Simulation summary

Q: What does r2SCAN with HSE06 band edges give for a magnesium-on-titanium antisite defect in Mg4TiN4 [P-1] (remark: further charges may be stable)?
A: The zero-phonon line energy E_ZPL for capture of a hole by the defect with charge -2 is 1.69 eV, the Franck-Condon shift d_FC for capture of a hole by a center of charge -2 is 0.56 eV, the average phonon energy for hole capture in charge state -2 is 49 meV, the lower limit on the Huang–Rhys factor for hole capture by a center of charge -2 is 11.5, the classical activation energy for non-radiative capture of a hole by the defect with charge -2 is 0.57 eV and the emission peak energy for radiative hole capture in charge state -2 is 1.13 eV.

Task: estimate the r2SCAN meta-GGA result for HfRuRhZn [Pmmm].
Answer: reflectivity for light of wavelength 450 nm 48 %, reflectivity for light of wavelength 550 nm 51 %, reflectivity for light of wavelength 633 nm 43 % and reflectivity for light of wavelength 650 nm 42 %

Q: What does r2SCAN meta-GGA give for Ba2GaSn3 [Pmm2]?
A: The g(E_F) is 0.56 per eV per atom.

Q: What does r2SCAN meta-GGA give for Zr4GeC2Sb [P-6m2]?
A: The elastic tensor component C11 is 210 GPa, the elastic tensor component C12 is 111 GPa, the elastic tensor component C13 is 108 GPa, the elastic tensor component C33 is 250 GPa and the elastic tensor component C44 is 106 GPa.

Q: What does PET-OMAD-S (machine-learned potential) give for Y2AlSi2 [Immm] (+1% biaxial strain in the (001) plane)?
A: The ΔE vs. the undeformed cell is 2.181 meV atom⁻¹ and the mean in-plane stress σ_∥ (positive = tensile) is 1.729 GPa.

Task: estimate the r2SCAN meta-GGA result for HfTi2Pt9 [P4/mmm].
Answer: optical absorption per unit volume of a small spherical particle in water between 400 and 700 nm 6.4 μm²/μm³ and optical absorption per unit volume of a small spherical particle in water between 700 and 1350 nm 2.2 μm²/μm³

Q: What does r2SCAN meta-GGA give for Cu2ZnSiTe2S2 [C2]?
A: The electron effective mass is 0.20 m₀.

Task: estimate the r2SCAN meta-GGA result for Sn_i migration in zinc-blende ZnS (q = +2) (remark: In r2SCAN a form with the displaced host atom further from the guest, or the host further rearranged, lies up to 0.2 eV below the lowest compact form; this method missed its lab check).
Answer: 3D migration barrier 0.34 eV

Task: estimate the r2SCAN meta-GGA result for KOsF6 [R-3].
Answer: dE_g/dP -12.9 meV/GPa, theoretical band gap volume deformation potential 0.26 eV, theoretical rate of change of the minimum vertical gap with the natural logarithm of volume 0.27 eV, logarithmic volume derivative of the magnetic moment 0.01 and bulk modulus 20.4 GPa

Q: What does r2SCAN meta-GGA give for Y3Mn2Ru4 [P-1]?
A: The μ_0M is 0.15 T and the degree of spin polarisation at the Fermi energy is -13 %.

Task: estimate the r2SCAN meta-GGA result for Hf2ZrRhAu2Al3 [Amm2].
Answer: g(E_F) 0.41 per eV per atom

Q: What does r2SCAN meta-GGA give for Sr2Ca3Ge4 [P21/c]?
A: The theoretical band gap is 0.00 eV.

Task: estimate the r2SCAN+rVV10 result for the NaCl-type YBi (100) surface (YBi termination above YBi).
Answer: out-of-plane displacement of outer yttrium atoms (positive away from the slab centre) -0.13 Å and out-of-plane displacement of outer bismuth atoms (positive away from the slab centre) 0.14 Å

Task: estimate the HSE06+D3(BJ) result for HfZrPtS6 [P3m1] (+1.5% biaxial strain in the (0001) plane).
Answer: theoretical minimum vertical band gap 1.730 eV, ΔE vs. the undeformed cell 5.650 meV atom⁻¹ and mean in-plane stress σ_∥ (positive = tensile) 2.964 GPa

Task: estimate the r2SCAN meta-GGA result for Hf2VFeAl2 [Amm2].
Answer: ΔH_f -0.34 eV atom⁻¹

Task: estimate the r2SCAN+rVV10 shifted to the HSE06 gap result for Tl3Ce2NpS6 [C2/m].
Answer: index of refraction at 589 nm for light polarized perpendicular to the ab-plane 2.53, refractive index along the a axis at 589 nm 2.66 and refractive index n_b at 589 nm 2.66